Q: What does MACE-MPA-0 (machine-learned potential) give for Sc4Pd4SnPb (P4/mbm)?
A: The volume of the conventional unit cell is 393.4 Å³ and the number of formula units Z is 2.

Q: What does r2SCAN meta-GGA give for BaMgPb intermetallic (P4/nmm)?
A: The volume of the conventional unit cell (Z = 2) is 204.5 Å³ and the volume per atom is 34.09 Å³.

Task: estimate the r²SCAN+rVV10 result for the rubidium plutonium titanium selenide Rb₂Pu₂TiSe₆ (C2/m).
Answer: volume of the conventional unit cell 689.9 Å³ and number of atoms in the cell 22

Task: estimate the r2SCAN meta-GGA result for the strontium niobium sulfide SrNbS₂ (C2/c).
Answer: volume of the conventional unit cell (Z = 4) 342.1 Å³

Q: What does r²SCAN+U give for the rubidium cadmium chromium fluoride RbCdCrF₆ (Imma)?
A: The volume of the conventional unit cell is 556.9 Å³, the number of formula units Z is 4 and the volume per atom is 15.47 Å³.

Q: What does DFT-LDA give for rock-salt CsCl (Fm-3m)?
A: The volume of the conventional unit cell (8 atoms) is 306.8 Å³.

Q: What does r2SCAN meta-GGA give for AgMoO2F4 (P-1)?
A: The volume of the conventional unit cell is 233.8 Å³, the number of atoms in the cell is 16 and the volume per atom is 14.61 Å³.

Task: estimate the DFT (PBE) result for Li₂Y₂Ag intermetallic (P4/nmm).
Answer: volume of the conventional unit cell 238.0 Å³ and number of atoms in the cell 10